Computed values

r2SCAN gives langbeinite-type Rb2Ca2Be3F12 a conventional cell volume of 1156 Å³ and a number of atoms in the cell of 76. rVV10 predicts that CdGe2I6 (P-3m1) has a unit cell volume (Z = 1) of 329.5 Å³. LDA+U gives monoclinic Cu3AlGa2S6 (C2/m) a unit cell volume of 437.8 Å³ and a number of formula units Z of 2. PBE predicts that monoclinic SnGe9 (Cm) has a unit cell volume of 501.8 Å³ and a number of atoms in the cell of 20.